Task: estimate the PET-OMAD-S (machine-learned potential) result for In2GaP3 (Imm2, #44).
Answer: volume of the unit cell 282.4 Å³, number of atoms in the cell 12 and volume per atom 23.53 Å³

Q: What does HSE06 give for SrCaSi (Pnma, #62)?
A: The volume of the unit cell (Z = 4) is 364.8 Å³.

Q: What does PBE give for Mn2Mo (P63/mmc)?
A: The volume of the unit cell is 148.3 Å³, the number of atoms in the cell is 12 and the volume per atom is 12.36 Å³.

Q: What does PBE give for antifluorite Mg2Ge (Fm-3m)?
A: The volume of the unit cell (Z = 4) is 276.1 Å³.